First-principles data

r2SCAN+rVV10 run on hexagonal La₆RhSb₂ (lanthanum rhodium antimonide) (space group P-62m) finished: total spin magnetization with SOC = 1.31 μB per formula unit
DFT-r2SCAN run on Sr3Al2HfO9 (space group P-3m1) finished: total spin magnetization with SOC = 2.00 μB per formula unit
DFT-r2SCAN run on tetragonal La₄Ge₂Sb (space group I-42d) finished: total spin magnetization with SOC = 0.45 μB per formula unit
r2SCAN+rVV10 run on orthorhombic La₃Te (lanthanum telluride) (space group Pnma) finished: total spin magnetization with SOC = 0.11 μB per formula unit